- SmGa2 (P6/mmm): r2SCAN+rVV10 (remark: 4f moments left out) net magnetic moment 0.00 μB/formula unit
- Rb2NaCuS2 (C2/c): r²SCAN magnetic moment per formula unit 0.00 μB
- ilmenite-type nickel titanium trioxide: r2SCAN+rVV10 (remark: in its own antiferromagnetic order) net moment 0.00 μB/formula unit
- Mg4Te3S (I-42m): HSEsol magnetic moment per formula unit 0.00 μB